Calculated properties

We ran DFT-r2SCAN on NaGe2N3 [Cmc2_1, No. 36] and found that its elastic constant (C44) is 102 GPa, its elastic constant (C55) is 68.7 GPa and its elastic constant (C66) is 65.7 GPa.

We ran DFT-r2SCAN on CaMgAl [Imma, No. 74] and found that its elastic constant (C11) is 90.1 GPa, its elastic constant (C12) is 12.5 GPa, its elastic constant (C13) is 26.3 GPa, its elastic constant (C22) is 90.4 GPa, its elastic constant (C23) is 25.7 GPa and its elastic constant (C33) is 81.0 GPa.

When TaMo4Se10 [P1] is calculated with r2SCAN+rVV10, the elastic constant (C44) is 24.1 GPa, the elastic constant (C55) is 64.9 GPa, the elastic constant (C66) is 19.4 GPa, the elastic constant (C14) is -6.8 GPa, the elastic constant (C15) is 1.0 GPa and the elastic constant (C16) is 3.8 GPa.

When SrAg2SnSi [I4mm, No. 107] is calculated with DFT-r2SCAN, the elastic constant (C11) is 116 GPa, the elastic constant (C12) is 26.2 GPa, the elastic constant (C13) is 52.2 GPa, the elastic constant (C33) is 108 GPa, the elastic constant (C44) is 36.7 GPa and the elastic constant (C66) is 26.1 GPa.

We ran r2SCAN+rVV10 on Ag2AlTeSe4 [P1, No. 1] and found that its elastic constant (C44) is 22.9 GPa, its elastic constant (C55) is 14.5 GPa, its elastic constant (C66) is 12.2 GPa, its elastic constant (C14) is 6.7 GPa, its elastic constant (C15) is 5.6 GPa and its elastic constant (C16) is 8.4 GPa.

When Y6C2Te3Se [C2/m] is calculated with DFT-r2SCAN, the elastic constant (C46) is -6.0 GPa.

We ran r2SCAN+rVV10 on BaBiAs [P2_1/m, No. 11] and found that its elastic constant (C46) is 3.4 GPa.

We ran DFT-r2SCAN on Sr2MnN3 [Cmce, No. 64] and found that its elastic constant (C11) is 196 GPa, its elastic constant (C12) is 34.3 GPa, its elastic constant (C13) is 62.4 GPa, its elastic constant (C22) is 163 GPa, its elastic constant (C23) is 58.8 GPa and its elastic constant (C33) is 211 GPa.

We ran DFT-r2SCAN on fluorite-type UN2 and found that its elastic constant (C11) is 529 GPa, its elastic constant (C12) is 141 GPa and its elastic constant (C44) is 64.5 GPa.

When TeO2 [Fdd2, No. 43] is calculated with DFT-r2SCAN, the elastic constant (C44) is 5.0 GPa, the elastic constant (C55) is 11.6 GPa and the elastic constant (C66) is 108 GPa.

When Ba3RuO7 [P4/mbm] is calculated with DFT-r2SCAN, the elastic constant (C11) is 95.3 GPa, the elastic constant (C12) is 75.5 GPa, the elastic constant (C13) is 65.9 GPa, the elastic constant (C33) is 161 GPa, the elastic constant (C44) is 52.1 GPa and the elastic constant (C66) is 44.2 GPa.

When Cu2TiSe3 [C2/m, No. 12] is calculated with DFT-r2SCAN, the elastic constant (C44) is 26.0 GPa, the elastic constant (C55) is 30.3 GPa, the elastic constant (C66) is 23.0 GPa, the elastic constant (C15) is 16.9 GPa, the elastic constant (C25) is 10.3 GPa and the elastic constant (C35) is 11.7 GPa.